First-principles data

Within PET-OMAD-S+D3(BJ) (machine-learned potential), lithium arsenide (Li3As) [P6/mmm] is found to have a unit cell volume (Z = 1) of 80.13 Å³.

Cu1 Ga1 Hg2 Se4 [Cm] was studied in DFT-PBEsol, where its cell volume V (16 atoms) equals 401.7 Å³.

Within rev-vdW-DF2, Fe2PCl [P4mm] is found to have a conventional cell volume of 66.97 Å³ and a number of formula units Z of 1.

Within DFT (r2SCAN), Nb2 Sn1 Ta1 [Ama2] is found to have a unit cell volume (Z = 4) of 297.9 Å³.

Within DFT-PBEsol, Al1 In1 S2 [I4/mcm] is found to have a unit cell volume of 353.6 Å³ and a number of formula units Z of 4.

Ta3NbMn2Ru6 [I4mm] was studied in DFT (r2SCAN), where its volume of the unit cell equals 367.6 Å³ and its number of formula units Z equals 2.

Al1 Mg3 Sn4 [Pmmm] was studied in DFT (r2SCAN), where its volume of the conventional unit cell equals 184.2 Å³, its number of atoms in the cell equals 8 and its volume per atom equals 23.03 Å³.

Within DFT (r2SCAN), Zr2ZnC [Cmcm] is found to have a cell volume V of 261.4 Å³ and a number of formula units Z of 4.

Within DFT (r2SCAN), SnZn4SeTe4 [I4/mmm] is found to have a unit cell volume (20 atoms) of 483.2 Å³.

Si2 Sn1 [I-4m2] was studied in GFN1-xTB (tight binding), where its conventional cell volume (Z = 4) equals 301.7 Å³.

Within N12, WMnFeGa [F-43m] is found to have a cell volume of 195.7 Å³ and a number of formula units Z of 4.

Within DFT (r2SCAN), Al1 In2 Lu1 [P4/mmm] is found to have a volume of the unit cell (4 atoms) of 87.04 Å³ and a volume per atom of 21.76 Å³.